- cubic Ti6SnSb in Pm-3: DFT-r2SCAN sizes of spin moments (with spin-orbit coupling, Ti) 0.73 μB, net spin moment (with spin-orbit coupling) 6.26 μB per formula unit
- orthorhombic NiNpSn2O8 in Cmmm: r2SCAN+U sizes of spin moments (with spin-orbit coupling, Ni) 1.71 μB, sizes of spin moments (with spin-orbit coupling, Np) 0.92 μB
- orthorhombic FeRh6Pt5 in Immm: DFT-r2SCAN sizes of spin moments (with spin-orbit coupling, Fe) 3.43 μB
- rhombohedral Tl3NpSb3Se8 in R-3m: r2SCAN+rVV10 sizes of spin moments (with spin-orbit coupling, Np) 2.93 μB